First-principles data

## Ta<sub>2</sub>La<sub>3</sub>As<sub>2</sub>N<sub>4</sub> in I4/mmm
DFT (r2SCAN) results
La 5d projected DOS at the Fermi level (states/eV per La atom): 0.086
La 4f projected DOS at the Fermi level (states/eV per La atom): 0.037
Ta 5d projected DOS at the Fermi level (states/eV per Ta atom): 0.30
As 4s projected DOS at the Fermi level (states/eV per As atom): 0.002
As 4p projected DOS at the Fermi level (states/eV per As atom): 0.15
N 2p projected DOS at the Fermi level (states/eV per N atom): 0.026

## Bi4Se3S3 in Pmc21, (001) surface
r2SCAN+rVV10 results
surface energy per unit area: 0.3 J m⁻²

## NiNa<sub>2</sub>Cl<sub>5</sub> in P2<sub>1</sub>/m
r2SCAN+U+rVV10 results
conduction-band effective mass along b: 1.1 m₀
effective electron mass m*<sub>e</sub> (∥ [101]): 5.3 m₀

## Ca<sub>3</sub>SeS<sub>2</sub> in P-3m1, (10-10)-oriented surface, Ca (out of CaS) termination above S (out of CaS) and CaSe
DFT (r2SCAN) results
surface energy per unit area: 1.1 J m⁻²

## Hf6CCl12 in R-3
DFT (r2SCAN) results
remark: with a line 69% as strong at 162 cm⁻¹
position of the strongest Raman peak above 50 cm⁻¹: 190 cm-1

## Fe<sub>2</sub>Zn<sub>3</sub>O<sub>7</sub> in Cmc2<sub>1</sub>
r2SCAN+U results
electron effective mass m<sub>n</sub>* (density of states): 7.0 m₀
conduction band effective density of states N<sub>c</sub> at 300 K: 4.7e+20 cm⁻³
gap to the next-higher conduction band in the same spin channel: 0.07 eV
valence-band hole effective mass: 2.7 m₀
DOS effective mass m*<sub>DOS</sub> (holes): 3.8 m₀
valence band effective density of states N<sub>v</sub> at 300 K: 1.9e+20 cm⁻³

## YCuAu2 in I4/mmm
MACE-MPA-0 (machine-learned potential) results
frequency of the lowest Γ-point optical mode (negative values denote imaginary frequencies): 67.73 cm-1

## NiFeSc2C in #123
DFT (r2SCAN) results
cell volume per atom: 15 Å3/atom

## AgScTe2 in R3m
r2SCAN+rVV10 results
incompressibility: 54 GPa

## Cs<sub>5</sub>AtCl<sub>4</sub> in I4/m
hybrid DFT (HSE06) results
calculated energy gap: 4.7 eV

## Ti<sub>2</sub>CrTl<sub>2</sub>S<sub>6</sub> in P-1
DFT (r2SCAN) results
formation energy relative to the convex hull: 17 meV/atom
atomization energy per atom: 4.33 eV atom⁻¹
ρ<sub>calc</sub>: 5.10 g cm⁻³
DFT+SOC formation energy: -1.141 eV atom⁻¹

## Nb<sub>2</sub>Ti<sub>2</sub>CN<sub>3</sub> in Amm2
hybrid DFT (HSE06) results
density of states N(E) averaged over approximately E<sub>F</sub> ± 0.2 eV: 0.443 states/eV per atom